Simulation summary

compound & space group & functional & remark & result \\
\hline
monoclinic Y$_{4}$Co$_{4}$Ga & C2/m & r2SCAN & - & conventional cell volume 353.5 Å³; number of formula units Z 2 \\
orthorhombic Cd$_{2}$PtO$_{4}$ & Pbam & MACE-MPA-0 (machine-learned potential) & - & conventional cell volume 180.6 Å³; number of formula units Z 2 \\
trigonal B$_{2}$Al$_{4}$As$_{5}$P & P3m1 & r2SCAN & - & conventional cell volume 233.6 Å³; number of atoms in the cell 12 \\
orthorhombic ZrAgAl & Cmcm & r2SCAN & - & conventional cell volume 221.2 Å³; number of formula units Z 4 \\
tetragonal Cs$_{4}$RbCuO$_{2}$Te & P4/mmm & PBEsol & - & conventional cell volume (Z = 1) 318.1 Å³ \\
orthorhombic YNbO$_{4}$ & Cmmm & PBE & - & conventional cell volume 160.7 Å³; number of formula units Z 2 \\
SrTb2O4 & Pnma & r2SCAN & - & conventional cell volume 414.1 Å³; number of atoms in the cell 28 \\
cubic Fe$_{3}$Pt & Fm$\bar{3}$m & r2SCAN & - & conventional cell volume (16 atoms) 207.5 Å³ \\
HgF3 & Pm-3m & PBE & - & conventional cell volume (4 atoms) 80.16 Å³ \\
trigonal ZrMoCN & P31m & PBEsol & - & conventional cell volume (Z = 3) 142.5 Å³; volume per atom 11.87 Å³ \\
tetragonal SnGeSe$_{4}$ & I$\bar{4}$ & PET-OMat-S (machine-learned potential) & doubtful: it relaxed to a cell whose proportions differ from the given one's by over 8% & conventional cell volume 386.9 Å³; number of formula units Z 2; volume per atom 32.24 Å³ \\
rhombohedral Sr$_{2}$NiAl & R3m & OFR2 & - & conventional cell volume (hexagonal axes, Z = 3) 380.0 Å³ \\